Calculated properties

| Compound | Symmetry | Functional | Remark | Net moment [μB per formula unit] |
|---|---|---|---|---|
| LaCrF6 | Fm-3m | PBEsol | other calculations of this phase find no net moment | 3.00 |